DFT results

Crystal & Space group & Theory & Result \\
\hline
rhombohedral AuScO$_2$ & R$\bar{3}$m, No. 166 & PW91 & cell volume (hexagonal axes) 168.9 Å³; number of atoms in the cell 12 \\
Fr3CsAt4 & Im-3m & PBEsol & volume of the conventional unit cell (16 atoms) 809.7 Å³ \\
γ′-Ni$_3$Al & Pm$\bar{3}$m, No. 221 & PBEsol & unit cell volume 43.57 Å³; number of formula units Z 1; volume per atom 10.89 Å³ \\
monoclinic RbTlIn$_2$Cl$_4$ & P2/m, No. 10 & r2SCAN & cell volume V 268.8 Å³; number of formula units Z 1; volume per atom 33.60 Å³ \\
rhombohedral Sc$_2$Pd$_3$Sn$_2$ & R3m, No. 160 & r2SCAN & conventional cell volume (hexagonal axes) 402.8 Å³; number of formula units Z 3 \\
trigonal MnBe$_5$ & P$\bar{3}$m1, No. 164 & r2SCAN & unit cell volume 103.4 Å³; number of atoms in the cell 12; volume per atom 8.620 Å³ \\
orthorhombic CsVN$_2$ & Cmce, No. 64 & r2SCAN+rVV10 & unit cell volume 636.8 Å³; number of formula units Z 8; volume per atom 19.90 Å³ \\
rhombohedral Lu$_3$IrO$_6$ & R$\bar{3}$, No. 148 & PBEsol & unit cell volume (hexagonal axes, 60 atoms) 778.5 Å³ \\
orthorhombic MnFePtCo & Pmmm, No. 47 & PBE & conventional cell volume 53.43 Å³; number of formula units Z 1 \\
rhombohedral SrSbSe$_3$ & R$\bar{3}$, No. 148 & PBE+D3(BJ) & unit cell volume (hexagonal axes) 946.8 Å³; number of formula units Z 6 \\
CaO4Br2 & Ccce & HSE06+D3 & volume of the conventional unit cell 459.7 Å³; number of formula units Z 4 \\
monoclinic PtFePdNi & P2/m, No. 10 & HISS & volume of the conventional unit cell (4 atoms) 56.97 Å³ \\
orthorhombic MnFe$_4$Ni & Amm2, No. 38 & PBEsol & cell volume V (12 atoms) 131.1 Å³ \\
GeSi2 & C2/m & MACE-MPA-0 (machine-learned potential) & volume of the conventional unit cell 514.0 Å³; number of atoms in the cell 24 \\
monoclinic TaTi$_3$C$_4$ & C2/m, No. 12 & SevenNet-l3i5 (machine-learned potential) & cell volume V (16 atoms) 167.7 Å³ \\
hexagonal CuH & P6$_3$mc, No. 186 & SevenNet-0 (machine-learned potential) & volume of the unit cell (4 atoms) 32.16 Å³ \\
monoclinic La$_2$NiHfO$_6$ & P2$_1$/c, No. 14 & r2SCAN+U+rVV10 & unit cell volume 258.8 Å³; number of atoms in the cell 20; volume per atom 12.94 Å³ \\
hexagonal In$_2$Ta$_3$S$_6$ & P$\bar{6}$2m, No. 189 & r2SCAN+rVV10 & volume of the conventional unit cell (11 atoms) 227.3 Å³ \\
monoclinic Hg$_3$TeS$_2$ & Cc, No. 9 & r2SCAN+rVV10 & unit cell volume (Z = 4) 680.4 Å³ \\
monoclinic Ag$_2$InGaSe$_2$Te$_2$ & C2, No. 5 & PET-MAD-S 1.6 (machine-learned potential) & unit cell volume 468.2 Å³; number of formula units Z 2; volume per atom 29.27 Å³ \\
AlNbO4 & P-4m2 & SevenNet-0+D3(BJ) (machine-learned potential) & volume of the conventional unit cell (Z = 1) 58.88 Å³ \\
cubic Pd$_2$CuSn & Fm$\bar{3}$m, No. 225 & MACE-MPA-0 (machine-learned potential) & unit cell volume 252.9 Å³; number of atoms in the cell 16; volume per atom 15.81 Å³ \\
monoclinic NaNiSe$_2$ & C2/c, No. 15 & PBE & volume of the unit cell (Z = 4) 357.3 Å³ \\
SrPbW2Se8 & I-4 & r2SCAN & unit cell volume (24 atoms) 716.2 Å³ \\